Computed values

When Chevrel-phase SmMo6Se8 is calculated with r2SCAN, the bare intraband plasma frequency ħω_p is 1.23 eV, the minimum unscreened plasma energy over polarizations is 0.83 eV, the lowest bulk plasmon energy is 20.52 eV, the percentage of solar radiation absorbed by an opaque slab is 60 %, the daylight transmission at 10 nm thickness is 29 % and the width of the photon-energy range with hyperbolic dispersion is 0.00 eV.
When La6CoZn2 (P-62m, No. 189) is calculated with r2SCAN, the bare intraband plasma frequency ħω_p is 2.57 eV, the minimum unscreened plasma energy over polarizations is 2.13 eV, the lowest bulk plasmon energy is 10.94 eV, the plasmonic quality factor −ε1/ε2 at 633 nm is 0.59, the percentage of solar radiation absorbed by an opaque slab is 30 % and the daylight transmission at 10 nm thickness is 22 %.
We ran r2SCAN on SrScGa2Al2 (P-3m1) and found that its bare intraband plasma frequency ħω_p is 3.92 eV, its minimum unscreened plasma energy over polarizations is 3.85 eV, its lowest bulk plasmon energy is 13.30 eV, its percentage of solar radiation absorbed by an opaque slab is 44 %, its daylight transmission at 10 nm thickness is 27 % and its width of the photon-energy range with hyperbolic dispersion is 0.00 eV.
When YNiCu2Zn (Imm2, No. 44) is calculated with r2SCAN, the bare intraband plasma frequency ħω_p is 5.44 eV, the minimum unscreened plasma energy over polarizations is 4.54 eV, the lowest bulk plasmon energy is 12.51 eV, the plasmonic quality factor −ε1/ε2 at 633 nm is 0.54, the percentage of solar radiation absorbed by an opaque slab is 31 % and the daylight transmission at 10 nm thickness is 28 %.
We ran r2SCAN on BaSrInGa (Amm2, No. 38) and found that its bare intraband plasma frequency ħω_p is 2.82 eV, its minimum unscreened plasma energy over polarizations is 1.08 eV, its lowest bulk plasmon energy is 9.96 eV, its percentage of solar radiation absorbed by an opaque slab is 47 %, its daylight transmission at 10 nm thickness is 32 % and its width of the photon-energy range with hyperbolic dispersion is 0.16 eV.
We ran r2SCAN on In3Ga8 (Immm, No. 71) and found that its bare intraband plasma frequency ħω_p is 6.82 eV, its minimum unscreened plasma energy over polarizations is 5.58 eV, its lowest bulk plasmon energy is 12.84 eV, its plasmonic quality factor −ε1/ε2 at 633 nm is 0.68, its percentage of solar radiation absorbed by an opaque slab is 21 % and its daylight transmission at 10 nm thickness is 10 %.
We ran r2SCAN on LiAcAgGe2 (I-4m2) and found that its bare intraband plasma frequency ħω_p is 4.01 eV, its minimum unscreened plasma energy over polarizations is 3.79 eV, its lowest bulk plasmon energy is 13.33 eV, its percentage of solar radiation absorbed by an opaque slab is 51 %, its daylight transmission at 10 nm thickness is 36 % and its width of the photon-energy range with hyperbolic dispersion is 0.00 eV.
We ran r2SCAN on ZrTi4Cu (P4/mmm, No. 123) and found that its bare intraband plasma frequency ħω_p is 3.34 eV, its minimum unscreened plasma energy over polarizations is 3.17 eV, its lowest bulk plasmon energy is 16.39 eV, its plasmonic quality factor −ε1/ε2 at 633 nm is 0.26, its percentage of solar radiation absorbed by an opaque slab is 37 % and its daylight transmission at 10 nm thickness is 22 %.